r2SCAN+rVV10 run on BiCu₃SnS₄ (bismuth copper tin sulfide) (Pbca, No. 61) finished: net moment = 0.00 μB/formula unit
r2SCAN+rVV10 run on Tl₂Cu₂ZrTe₄ (thallium copper zirconium telluride) (C222, No. 21) finished: net moment = 0.00 μB/formula unit